DFT results

Crystal; Symmetry; Theory; Remark; Result
GeSeS; I-42d; PBEsol; -; total magnetic moment per formula unit 0.00 μB
Mo2Be6C5; R-3m; r2SCAN; -; magnetic moment 0.00 μB/formula unit
CrGeS3; R-3; PBE; -; magnetic moment 0.00 μB/formula unit
Li2Cd3Cl8; C2/m; r2SCAN; -; total spin moment per formula unit 0.00 μB
FeCoSi4; P4/mmm; r2SCAN; -; magnetic moment per formula unit 0.00 μB
Ca2HfTiSb2; P-4m2; r2SCAN; -; total spin moment 0.00 μB per formula unit
Co2I3Cl; P21; r2SCAN+rVV10; -; net moment per formula unit 0.00 μB
Ti2Fe2RhPtAl2; P-4m2; AM05; doubtful; total magnetic moment 0.19 μB per formula unit